First-principles data

CaZn₄Al [Cmmm, no. 65] by DFT-r2SCAN -> net magnetic moment 0.0 μB/atom